Calculated properties

1. CaLaRu2O6 (Fm-3m): revPBE (remark: another spin order may be lower) magnetic moment 3.27 μB per formula unit
2. FeLi₂P₄O₁₂ (Pc): r2SCAN+U (remark: the magnetic order is undecided) magnetic moment 0.00 μB per formula unit
3. Zn₃Au₆Gd₂ (R3̄c): PBE+U (remark: another spin order may be lower) magnetic moment 14.75 μB per formula unit
4. K₃TcO₂C₄N₄ (P1̄): r²SCAN magnetic moment 0.00 μB per formula unit
5. RuScSr₂O₆ (C2/m): AM05 (remark: other calculations of this phase find no net moment) magnetic moment 2.64 μB per formula unit
6. yttrium monoiodide (R3̄m): r2SCAN+rVV10 (remark: the magnetic order is undecided) magnetic moment 0.8 μB per formula unit
7. Ag₂CeSi₂ (I4/mmm): PBEsol (remark: other calculations of this phase find no net moment) magnetic moment 0.59 μB per formula unit
8. PdNdSb (P6₃/mmc): r²SCAN (remark: 4f moments left out) magnetic moment 0.00 μB per formula unit